Simulation summary

r2SCAN+U gives Mn ferrite (MnFe2O4) (Pm, No. 6) a unit cell volume (Z = 4) of 310.2 Å³.
r²SCAN gives AgGe2LaMg (F222, No. 22) a unit cell volume (20 atoms) of 430.1 Å³.
GGA-PBEsol predicts that zinc peroxide (ZnO2) (P42/mnm, No. 136) has a unit cell volume of 62.61 Å³ and a number of formula units Z of 2.
r²SCAN predicts that F5Li (I41/amd, No. 141) has a unit cell volume (24 atoms) of 271.9 Å³.
r²SCAN gives cesium heptafluorotungstate(VI) (CsWF7) (Pa-3, No. 205) a unit-cell volume of 1202 Å³, a number of formula units Z of 8 and a volume per atom of 16.70 Å³.
r²SCAN gives Nb8Ni (I4/mmm, No. 139) a volume of the conventional unit cell of 309.9 Å³ and a number of formula units Z of 2.
GGA-PBEsol predicts that As2Nb5V (P-4m2, No. 115) has a volume of the unit cell of 127.0 Å³ and a number of atoms in the cell of 8.
r2SCAN+rVV10 gives Ni2SbP (Pmma) a volume of the unit cell (16 atoms) of 232.5 Å³.
SevenNet-0 (machine-learned potential) predicts that BBaLiO3 (C2/m, No. 12) has a cell volume V of 308.2 Å³ and a number of formula units Z of 4.
mBEEF gives 2H-gold a conventional cell volume of 34.03 Å³ and a number of atoms in the cell of 2.
GGA-PBEsol predicts that smithsonite (zinc carbonate) (R-3c, No. 167) has a unit cell volume (hexagonal axes, 30 atoms) of 279.9 Å³.
SevenNet-0 (machine-learned potential) predicts that Mo2S8SnTi (C2/m, No. 12) has a unit cell volume of 497.9 Å³, a number of formula units Z of 2 and a volume per atom of 20.74 Å³.
r²SCAN predicts that O2Sc2Se (P63/mmc, No. 194) has a conventional cell volume (Z = 2) of 143.0 Å³ and a volume per atom of 14.30 Å³.
GGA-PBEsol gives sodium hexachlorotitanate (Na2TiCl6) (Fm-3m, No. 225) a unit-cell volume of 853.0 Å³ and a number of atoms in the cell of 36.
optB88-vdW gives wurtzite silver(I) bromide a unit cell volume of 125.2 Å³, a number of formula units Z of 2 and a volume per atom of 31.30 Å³.
r2SCAN+D4 gives 1T-hafnium diselenide a volume of the unit cell of 77.19 Å³, a number of atoms in the cell of 3 and a volume per atom of 25.73 Å³.